Simulation summary

crystal & symmetry & system & method & remark & result \\
\hline
SrBi$_2$O$_6$ & No. 162 & O vacancy & DD-RSH-CAM & - & ε(+2/+1) − E$_v$ 2.72 eV; E$_c$ − ε(+2/+1) 1.35 eV; ε(+1/0) − E$_v$ 3.20 eV; E$_c$ − ε(+1/0) 0.87 eV; ε(0/-1) − E$_v$ 3.51 eV; E$_c$ − ε(0/-1) 0.57 eV \\
beta-NaFeO2-type CdGeN$_2$ & - & N self-interstitial & HSE & further charges may be stable & ε(+3/+2) − E$_v$ 0.50 eV; E$_c$ − ε(+3/+2) 1.77 eV; ε(+2/+1) − E$_v$ 0.98 eV; E$_c$ − ε(+2/+1) 1.29 eV; ε(+1/0) − E$_v$ 1.77 eV; E$_c$ − ε(+1/0) 0.49 eV \\
ZnBe2Se3 & Cc & Al on Be's site, site 4a at 0.0 0.25 0.5 & r2SCAN with HSE06 band edges & further charges may be stable & ε(+1/-1) − E$_v$ 3.09 eV; E$_c$ − ε(+1/-1) 0.44 eV \\
GaAlTe$_3$ & No. 9 & Te vacancy, at (0.4, 0.08, 0.65), Wyckoff 4a & r2SCAN+rVV10 with HSE06 band edges & further charges may be stable & ε(0/-1) − E$_v$ 1.36 eV; E$_c$ − ε(0/-1) 0.04 eV \\
AgAl$_3$As$_2$Te$_2$ & No. 115 & As vacancy & r2SCAN+rVV10 with HSE06 band edges & further charges may be stable & ε(+1/-1) − E$_v$ 0.42 eV; E$_c$ − ε(+1/-1) 1.11 eV \\
CdZnGe$_2$P$_4$ & No. 82 & O substitutional on P & HSE & further charges may be stable & ε(+1/-1) − E$_v$ 1.02 eV; E$_c$ − ε(+1/-1) 0.83 eV \\
alpha-Al$_2$O$_3$ & - & oxygen divacancy & r²SCAN & v_O–v_O(-4) may not be converged; the host may rearrange around v_O–v_O(-4) & ε(-2/-4) − E$_v$ 7.33 eV \\
anhydrite (CaSO$_4$) & - & Y substitutional on Ca & HSE & - & ε(+1/-1) − E$_v$ 5.48 eV; E$_c$ − ε(+1/-1) 2.61 eV; ε(-1/-3) − E$_v$ 6.28 eV; E$_c$ − ε(-1/-3) 1.81 eV \\
K$_2$LiAlH$_6$ & No. 166 & Al self-interstitial & HSE & - & ε(+1/0) − E$_v$ 3.04 eV; E$_c$ − ε(+1/0) 0.65 eV; ε(0/-1) − E$_v$ 3.19 eV; E$_c$ − ε(0/-1) 0.50 eV \\
ZnInGaO$_4$ & No. 160 & N interstitial & r2SCAN with HSE06 band edges & further charges may be stable & ε(+3/+1) − E$_v$ 1.11 eV; E$_c$ − ε(+3/+1) 1.90 eV \\
Cd$_5$OS$_4$ & No. 119 & F substitutional on O & DD-RSH-CAM & - & ε(+1/0) − E$_v$ 2.25 eV; E$_c$ − ε(+1/0) 0.02 eV \\
SrGa$_2$O$_4$ & No. 4 & O vacancy, at (0.43, 0.17, 0.26), Wyckoff 2a & DD-RSH-CAM & further charges may be stable & ε(+2/0) − E$_v$ 3.84 eV; E$_c$ − ε(+2/0) 2.95 eV \\
pseudowollastonite-type BaGeO$_3$ & No. 15 & O self-interstitial & r2SCAN with HSE06 band edges & - & ε(+1/0) − E$_v$ 1.29 eV; E$_c$ − ε(+1/0) 4.13 eV; ε(0/-2) − E$_v$ 2.71 eV; E$_c$ − ε(0/-2) 2.71 eV \\
B3 AlP & - & C substitutional on P & r2SCAN with HSE06 band edges & - & ε(0/-1) − E$_v$ 0.14 eV; E$_c$ − ε(0/-1) 2.15 eV \\
Li$_2$Ti$_6$O$_{13}$ & No. 12 & Ti self-interstitial & r2SCAN with HSE06 band edges & further charges may be stable & ε(+3/+2) − E$_v$ 3.51 eV; E$_c$ − ε(+3/+2) 1.12 eV \\
Mg$_3$HgTe$_4$ & No. 215 & Te-on-Hg antisite & r2SCAN+rVV10 with HSE06 band edges & further charges may be stable & ε(+2/+1) − E$_v$ 0.40 eV; E$_c$ − ε(+2/+1) 1.59 eV; ε(+1/0) − E$_v$ 0.71 eV; E$_c$ − ε(+1/0) 1.27 eV; ε(0/-2) − E$_v$ 1.71 eV; E$_c$ − ε(0/-2) 0.27 eV \\
BaCl$_2$·H$_2$O & No. 62 & Cl-on-O antisite & HSE & - & ε(+1/-1) − E$_v$ 2.82 eV; E$_c$ − ε(+1/-1) 3.80 eV \\
B$_2$AsP & No. 115 & O substitutional on P & DD-RSH-CAM & - & ε(+1/0) − E$_v$ 0.61 eV; E$_c$ − ε(+1/0) 1.17 eV \\
BaTiO$_3$ & No. 38 & Cl substitutional on O, Wyckoff position 4e at (0.5, 0.24, 0.27) & DD-RSH-CAM & further charges may be stable; By its imaginary polar vibration the perfect crystal would distort at 0 K, and these numbers are for the undistorted form & ε(+1/0) − E$_v$ 3.50 eV \\
Cd$_2$ZnS$_3$ & No. 44 & S-on-Zn antisite & DD-RSH-CAM & - & ε(0/-1) − E$_v$ 2.20 eV; E$_c$ − ε(0/-1) 0.76 eV; ε(-1/-2) − E$_v$ 2.43 eV; E$_c$ − ε(-1/-2) 0.53 eV \\
beta-Si$_3$N$_4$ & No. 176 & Ag interstitial & r2SCAN with HSE06 band edges & - & ε(+1/0) − E$_v$ 4.46 eV; E$_c$ − ε(+1/0) 1.31 eV; ε(0/-1) − E$_v$ 4.65 eV; E$_c$ − ε(0/-1) 1.12 eV \\
Au(SeO$_3$)Cl & No. 2 & C substitutional on O, Wyckoff position 2i (0.09, 0.0, 0.68) & r2SCAN+rVV10 with HSE06 band edges & - & ε(+2/+1) − E$_v$ 0.62 eV; E$_c$ − ε(+2/+1) 2.14 eV \\
monoclinic CaGe$_2$O$_5$ & - & Al substitutional on Ge, at (0, 0, 0), Wyckoff 4a & r2SCAN with HSE06 band edges & further charges may be stable & ε(0/-1) − E$_v$ 1.67 eV; E$_c$ − ε(0/-1) 2.96 eV \\
breyite (CaSiO3) & P-1 & Ca vacancy, site 2i at 0.41 0.77 0.35 & HSE & - & ε(-1/-2) − E$_v$ 1.49 eV; E$_c$ − ε(-1/-2) 5.11 eV \\
Te$_2$SO$_7$ & No. 31 & O self-interstitial & r2SCAN+rVV10 with HSE06 band edges & further charges may be stable & ε(+1/0) − E$_v$ 1.28 eV; E$_c$ − ε(+1/0) 3.68 eV; ε(0/-2) − E$_v$ 1.86 eV; E$_c$ − ε(0/-2) 3.10 eV \\
a-O$_{66.67}$Sn$_{33.33}$ & - & P substitutional on O, average over sites & HSE & this method failed its lab check; a learned potential made the glass; often metastable & ε(+1/-1) − E$_v$ 3.14 eV; E$_c$ − ε(+1/-1) -0.83 eV \\
Ba$_2$InSbSe$_5$ & No. 36 & F substitutional on Se, at (0, 0.28, 0.03), Wyckoff 4a & r2SCAN+rVV10 with HSE06 band edges & By its imaginary polar vibration the perfect crystal would distort at 0 K, and these numbers are for the undistorted form & ε(+1/0) − E$_v$ 1.24 eV; E$_c$ − ε(+1/0) 0.24 eV; ε(0/-1) − E$_v$ 1.26 eV; E$_c$ − ε(0/-1) 0.21 eV \\
fluorite CaF$_2$ & - & La substitutional on Ca adjacent to an Y substitutional on Ca & HSE & the host may rearrange around La_Ca–Y_Ca(0); the host may rearrange around La_Ca–Y_Ca(-1) & ε(0/-1) − E$_v$ 8.57 eV; E$_c$ − ε(0/-1) 0.88 eV \\
Ba5Sb4 & Cmce & Sb vacancy, site 8f at 0 0.11 0.61 & r2SCAN+rVV10 with HSE06 band edges & further charges may be stable & ε(+1/0) − E$_v$ 0.35 eV; E$_c$ − ε(+1/0) 0.38 eV \\
SrLuCuS$_3$ & No. 63 & Mg substitutional on Cu & r2SCAN with HSE06 band edges & - & ε(+1/0) − E$_v$ 2.23 eV; E$_c$ − ε(+1/0) 0.04 eV \\
MgZnSe$_2$ & No. 160 & N substitutional on Se, at (0, 0, 0.62), Wyckoff 3a & r2SCAN+rVV10 with HSE06 band edges & further charges may be stable & ε(0/-1) − E$_v$ 0.55 eV; E$_c$ − ε(0/-1) 2.22 eV \\
monoclinic HfO$_2$ & - & Ca substitutional on Hf adjacent to an O vacancy & HSE & the host may rearrange around Ca_Hf–v_O(+2); a lower state of Ca_Hf–v_O(+2) may be missing & ε(+2/0) − E$_v$ 0.81 eV; E$_c$ − ε(+2/0) 4.87 eV \\